Simulation summary

Q: What does r2SCAN give for Zr3TiSe8 (space group Imm2)?
A: The energy relative to the Cmmm order is 1.066 meV/atom.

Task: estimate the vdW-DF result for Al3RuNi (space group Cmcm, orthorhombic) (remark: doubtful: it includes the strain energy of another functional's geometry).
Answer: energy relative to the Cmmm order 15.84 meV/atom